LaInOSe2 (P4/nmm), holes / r2SCAN + spin-orbit coupling (remark: The undoped crystal's own electrons and holes change the coefficient by 10 μV/K or more up to 10¹⁸ per cm³ at 900 K, and the second set's often at heavier doping and lower temperature too. Those values hang on the gap, and on giving electrons and holes the same relaxation time. r2SCAN usually makes a gap too narrow. HSE06 gives these bands a gap of 1.59 eV) / Seebeck coefficient α for a doping density of 1e+18/cm³ at 600 K 586 μV K⁻¹ / Seebeck coefficient α for a doping density of 1e+19/cm³ at 600 K 389 μV K⁻¹ / Seebeck coefficient α for a doping density of 1e+20/cm³ at 600 K 207 μV K⁻¹ / Seebeck coefficient α for a doping density of 1e+21/cm³ at 600 K 100 μV K⁻¹